Computed values

Crystal  observed  Method  Calculated fundamental gap at the DD-RSH-CAM level [eV]
wurtzite lithium bromide  LiBr (NaCl structure, Fm-3m): band gap = 7.6 eV  DD-RSH-CAM  8.33